Computed values

Task: estimate the DFT (r2SCAN) result for Sr2Ir2Si (space group C2/c).
Answer: states at Fermi level with spin-orbit coupling 0.28 per eV per atom